DFT results

* HfSn2S2TeSe3 [Cm]: rev-vdW-DF2 mean distance from Se to its 3 nearest neighbours 2.735 Å, mean distance from Te to its 3 nearest neighbours 2.973 Å